When HfCu4O4 (#91) is calculated with r²SCAN, the volume of the unit cell (36 atoms) is 456.5 Å³.
When Pt (#166) is calculated with TM, the cell volume V (hexagonal axes) is 136.1 Å³ and the number of atoms in the cell is 9.
We ran r2SCAN+U on monoclinic FeAsO4 (P21/c) and found that its unit-cell volume is 301.0 Å³ and its number of atoms in the cell is 24.
When CrAcLiH6 (#187) is calculated with r²SCAN, the unit cell volume (Z = 1) is 91.17 Å³.